Simulation summary

r²SCAN+rVV10 run on P4/mmm MnAl(001) on Cm ScAl3N4(010) [wurtzite (11-20)] finished: closest atomic contact across the interface = 1.95 angstrom